At the r²SCAN+rVV10 level, C6H2Cl4InN2S4 (001) (Cmcm) (terminated by 0.5 Cl (out of S2Cl), with a half-occupied layer of InCl2, N, S2Cl0.5 (out of S2Cl), 2 C, C2H2, 2 C and S2Cl beneath) shows an outer atoms move out from slab middle (Cl) of -1.11 Å. According to r²SCAN+U+rVV10, a (100)-oriented surface of cesium tetrachloroferrate(III) (Pnma) (Cl-terminated, with Cs beneath) has an outer atoms move out from slab middle (Cl) of 0.02 Å. According to DFT-r2SCAN, spinel CdRh2O4 (110) (terminated by a half-occupied layer of Rh, with O beneath) has an outer atoms move out from slab middle (Rh) of -0.25 Å. At the DFT-r2SCAN level, a (100)-oriented surface of niobium rhodium germanide NbRhGe (Pnma) (Nb-terminated, with Rh beneath) shows an outer atoms move out from slab middle (Nb) of -0.42 Å. According to DFT-r2SCAN, stannite Cu2HgGeS4 (001) (I-42m) (terminated by a half-occupied layer of Cu, with 2 S beneath) has an outer atoms move out from slab middle (Cu) of -1.02 Å. At the DFT-r2SCAN level, sodium tetrahydroxozincate (001) (P21/c) (terminated by H (out of OH), with O, H, Na, O (out of OH) and Zn beneath) shows an outer atoms move out from slab middle (H) of 0.09 Å. At the DFT-r2SCAN level, a (10-10)-oriented surface of Ba2MgIn6 intermetallic (P-3m1) (In-terminated, with Ba beneath) shows an outer atoms move out from slab middle (In) of -0.09 Å. According to DFT-r2SCAN, the (101) surface of ThCr2Si2-type LaCo2P2 (I4/mmm) (ending in P over Co) has an outer atoms move out from slab middle (P) of 0.01 Å. According to r²SCAN+U, a (101)-oriented surface of zinc nickel oxide ZnNi4O5 (C2/m) (ZnNi4O5-terminated, with ZnNi4O5 beneath) has an outer atoms move out from slab middle (O) of -0.01 Å, an outer atoms move out from slab middle (Ni) of -0.04 Å and an outer atoms move out from slab middle (Zn) of -0.02 Å. At the DFT-r2SCAN level, a (110)-oriented surface of calcium palladium oxide CaPd3O4 (Pm-3n) (terminated by a half-occupied layer of CaO2, with Pd beneath) shows an outer atoms move out from slab middle (Ca) of -0.13 Å and an outer atoms move out from slab middle (O) of -0.08 Å. At the r²SCAN+rVV10 level, the (010) surface of InGa2Cl7 (Pna21) (ending in Cl over half a plane of Cl and Cl) shows an outer atoms move out from slab middle (Cl) of -0.04 Å. According to r²SCAN+rVV10, a (100)-oriented surface of calcium tin arsenide Ca5Sn2As6 (Pbam) (terminated by a half-occupied layer of Ca, with As beneath) has an outer atoms move out from slab middle (Ca) of -0.42 Å. According to DFT-r2SCAN, Rh2O3(II)-type indium oxide (100) (O-terminated, with In beneath) has an outer atoms move out from slab middle (O) of -0.06 Å. According to DFT-r2SCAN, distrontium cerate (100) (Pbam) (O-terminated, with O and Sr beneath) has an outer atoms move out from slab middle (O) of -0.28 Å. According to DFT-r2SCAN, copper(II) hexafluorotitanate (010) (P-1) (F-terminated, with 2 F beneath) has an outer atoms move out from slab middle (F) of -0.01 Å. According to r²SCAN+U, the (101) surface of Ba2NiF6 (I4/mmm) (ending in half a plane of F over Ba) has an outer atoms move out from slab middle (F) of -0.17 Å. At the DFT-r2SCAN level, a (101)-oriented surface of calcium magnesium germanide CaMgGe (Pnma) (CaGe-terminated, with Ca beneath) shows an outer atoms move out from slab middle (Ca) of 0.10 Å and an outer atoms move out from slab middle (Ge) of -0.10 Å. According to DFT-r2SCAN, a (111)-oriented surface of iron cobalt germanide FeCoGe4 (Cmmm) (terminated by 2 Ge, with FeCo beneath) has an outer atoms move out from slab middle (Ge) of -0.25 Å. At the DFT-r2SCAN level, a (203)-oriented surface of potassium lead oxide K6Pb2O5 (P-1) (terminated by Pb (out of PbO), with a half-occupied layer of K12Pb2O8, O (out of PbO) and PbO beneath) shows an outer atoms move out from slab middle (Pb) of 0.31 Å. According to r²SCAN+rVV10, a (0001)-oriented surface of rubidium yttrium telluride RbYTe2 (P63/mmc) (terminated by a half-occupied layer of Rb, with Te beneath) (remark: The ionisation energy lies outside the usual range, so it may be wrong) has an outer atoms move out from slab middle (Rb) of -0.37 Å. At the DFT-r2SCAN level, iron digermanide (110) (Fm-3m) (FeGe2-terminated, with FeGe2 beneath) shows an outer atoms move out from slab middle (Fe) of 0.01 Å and an outer atoms move out from slab middle (Ge) of 0.06 Å. According to DFT-r2SCAN, the (10-10) surface of Hf3Nb2Ga3 (P63/mcm) (ending in Ga over Nb) has an outer atoms move out from slab middle (Ga) of 0.05 Å. According to DFT-r2SCAN, the (010) surface of La4N2Se2S (C2/m) (ending in La4N2Se2S over La4N2Se2S) has an outer atoms move out from slab middle (N) of -0.04 Å, an outer atoms move out from slab middle (Se) of -0.41 Å and an outer atoms move out from slab middle (S) of 0.06 Å. According to DFT-r2SCAN, a (110)-oriented surface of LaIn3 intermetallic (Pm-3m) (terminated by a half-occupied layer of In, with LaIn beneath) has an outer atoms move out from slab middle (In) of -0.25 Å. According to DFT-r2SCAN, a (11-20)-oriented surface of rubidium platinum carbide Rb2PtC2 (P-3m1) (Rb2PtC2-terminated, with Rb2PtC2 beneath) has an outer atoms move out from slab middle (Rb) of 0.03 Å, an outer atoms move out from slab middle (Pt) of -0.22 Å and an outer atoms move out from slab middle (C) of -0.21 Å. According to DFT-r2SCAN, barium disilicate (100) (Pnma) (Ba-terminated, with 2 O beneath) has an outer atoms move out from slab middle (Ba) of -0.29 Å. According to DFT-r2SCAN, the (021) surface of Ag2Zr(SeO3)2F2 (Cmce) (ending in half a plane of Ag2Se4 over O) has an outer atoms move out from slab middle (Ag) of -1.45 Å. At the DFT-r2SCAN level, a (001)-oriented surface of ScNiAl2 intermetallic (Cmcm) (Al-terminated, with ScNi beneath) shows an outer atoms move out from slab middle (Al) of -0.09 Å. At the DFT-r2SCAN level, a (100)-oriented surface of niobium palladium silicide NbPdSi (Pnma) (Nb-terminated, with Pd beneath) shows an outer atoms move out from slab middle (Nb) of -0.41 Å. According to DFT-r2SCAN, Sr(BF4)3 (10-10) (P63/m) (terminated by a half-occupied layer of F, with a half-occupied layer of F and B beneath) (remark: The work function lies outside the usual range, so it may be wrong) has an outer atoms move out from slab middle (F) of 0.25 Å. According to DFT-r2SCAN, a (100)-oriented surface of ZrRuIrGa intermetallic (F-43m) (terminated by a half-occupied layer of RuIr, with ZrGa beneath) has an outer atoms move out from slab middle (Ru) of -0.30 Å and an outer atoms move out from slab middle (Ir) of -0.31 Å. At the r²SCAN+rVV10 level, C9H7AgBF4N7 (100) (P21/m) (terminated by 2 H, with 2 H, 2 C (out of C4N2), 2 C, 2 C, 3 N, 2 H, C2N2 (out of C4N2), F and F beneath) shows an outer atoms move out from slab middle (H) of -0.62 Å.